Pd3InSb8 (R-3)
functional: r2SCAN+rVV10
nearest-neighbour bond length d(Pd–Sb): 2.67 Å
nearest-neighbour bond length d(In–Sb): 2.94 Å

amorphous In87Hf13 oxide
functional: r2SCAN with HSE06's shift
remark: a learned potential made the glass
index of refraction (n) for 633 nm light: 2.115

Fe29InO40 (I-4)
functional: r2SCAN+U
atomic volume: 10.9 Å³/atom

In2Ga4AlSb7 (Imm2)
functional: r2SCAN+rVV10
hole conductivity effective mass (directional harmonic mean): 0.082 m0

LaRhPt2Ga4 (R-3m)
functional: DFT-r2SCAN
hyperbolic spectral bandwidth Δ(ħω): 0.00 eV
interband ε_2 averaged over 800–2500 nm: 34

TmMgIn (P-62m)
functional: DFT-r2SCAN
a-axis resistivity at 300 K: 39 μΩ cm
ρ_c(300 K): 17 μΩ cm

Sr5Rh (Pnma)
functional: DFT-r2SCAN
spontaneous magnetization: 0.010 T
spin polarization at the Fermi level: 1 %

TaCoB4 (P6/mmm)
functional: DFT-r2SCAN
magnitude of the Co quadrupole coupling constant: 49.1 MHz
highest-frequency Co NQR line: 10.5 MHz
B-site V_zz: 0.62 ×10²¹ V/m²
boron electric field gradient (EFG) asymmetry parameter: 0.00
magnitude of the B quadrupole coupling constant: 0.612 MHz
highest-frequency B NQR line: 0.306 MHz

cupric hydrogen phosphate (CuHPO4) (R-3)
functional: DFT-r2SCAN
shear elastic modulus: 30.0 GPa
Young's modulus (Y): 73.5 GPa
Poisson coefficient: 0.22
calculated density: 3.21 g cm⁻³
B: 42.1 GPa
universal anisotropy factor A_U: 0.58

crystalline Nb3ScN4 on amorphous ZrO2 with 2 O/nm² between them
functional: DFT-r2SCAN
remark: a learned potential made the glass; this method failed its lab check
effective gate work function φ_m,eff: 4.258 eV

CuZnRhF6 (P4_2nm)
functional: DFT-r2SCAN
bulk modulus B_0: 111 GPa

CaMg2Ru (Cmcm)
functional: DFT-r2SCAN
Ca-site V_zz: 2.66 ×10²¹ V/m²
calcium electric field gradient (EFG) asymmetry parameter: 0.90
magnitude of the Ca quadrupole coupling constant: 2.62 MHz
highest-frequency Ca NQR line: 0.513 MHz
Mg-site V_zz: 1.54 ×10²¹ V/m²
magnesium electric field gradient (EFG) asymmetry parameter: 0.44

YZrCo2 (Amm2)
functional: DFT-r2SCAN
remark: With all its spins parallel, the crystal lies 7.4 meV per spin above this order in r2SCAN, which is far less than in the model. So its spins don't follow the model, and none of these values can be relied on
T_CW: 419 K

V2MnPd8, (100) surface slab, thickness t ≈ 13 Å (ordered-cell indices), Au substitution at the outermost Pd sites
functional: DFT-HSE06
N(E) within ~0.2 eV of E_F: 0.316 states/eV per atom
spin polarisation in the vicinity of the Fermi level: 12.90 %
maximum local spin moment: 4.480 μB

Sc3P2 (Pnma), (010) surface, 3.7 Å film
functional: DFT-r2SCAN
surface energy γ: 1.63 J m⁻²

Mg2Ti(CN2)N2 (P2/c)
functional: r2SCAN+rVV10
calculated density: 3.42 g cm⁻³
energy relative to the most stable decomposition products: 29 meV/atom
cohesive energy: 5.61 eV per atom

SrY3In4 (P4/mmm)
functional: DFT-r2SCAN
single-crystal elastic constant C11: 103 GPa
single-crystal elastic constant C12: 9.8 GPa
single-crystal elastic constant C13: 46.4 GPa
single-crystal elastic constant C33: 66.0 GPa
single-crystal elastic constant C44: 44.7 GPa
single-crystal elastic constant C66: 10.0 GPa

ZrNbSi (Pnma)
functional: DFT-r2SCAN
Re(ε) at 633 nm: 3.1
ε″(633 nm): 22

Li4Zn2F9 (P-3c1)
functional: DFT-r2SCAN
density of electronic states at ε_F: 0.57 per eV per atom

YbMgGa4 (P-6m2)
functional: DFT-r2SCAN
ΔE_f: -0.45 eV per atom

Bi4CrS7 (C2/m)
functional: DFT-r2SCAN
d(log moment)/d(log volume): 0.07
B: 38.2 GPa

Mg2ZnAs2 (Ibam), +3% axial strain along [001] at fixed cross-section
functional: DFT-r2SCAN
strain energy per atom: 4.408 meV/atom
uniaxial stress (+ tensile, − compressive): 2.335 GPa

WMnFeGa (P-43m)
functional: DFT-r2SCAN
ΔE_f: 0.12 eV per atom

Ga6AlAs7 (R3m)
functional: DFT-HSE06
calculated minimum direct energy gap: 1.480 eV

BaAl2SnO6 (P21/c), at 2.5 GPa
functional: DFT-PBEsol
calculated energy gap: 3.05 eV

Nb4WCr3N4 (Amm2), uniaxial [100] strain of -0.5%
functional: PBEsol+DMFT
largest lasting magnetic moment of any d shell in the paramagnetic regime: 0.098 μB
largest instantaneous d-shell magnetic moment: 1.941 μB
quasiparticle mass renormalization: 1.176

Gd5O4(TeO3)2Br3 (C2/m)
functional: DFT-r2SCAN
effective mass of holes in the b direction: 1.2 m0
hole effective mass at 5° from [101]: 28 m0
hole effective mass at 16° from [10−1]: 37 m0

CuMnFe4O8 (F-43m)
functional: r2SCAN+U
number of electrons in occupied 2p states per O atom: 5.2

cubic BAs (F-43m), interstitial Li, in the growth that favours it most
functional: r2SCAN with HSE06 band edges
energy of defect formation with the Fermi level at the gap centre: 2.34 eV

Cd2TeSe (P-4m2)
functional: DFT-r2SCAN
powder SHG coefficient: 42.2 pm/V
largest second-harmonic generation d coefficient for all-parallel polarisations: 57.7 pm/V
Miller's delta: 0.185 pm/V

Cu5Sb(010) slab (C2/m), d_slab = 7.5 Å
functional: DFT-HSE06
electron work function: 4.38 eV

dithorium triselenide (Th2Se3) (Pnma)
functional: r2SCAN+rVV10
ΔE_f: -1.98 eV per atom
measured: formation enthalpy = -936 kJ/mol (298 K, static bomb calorimetry)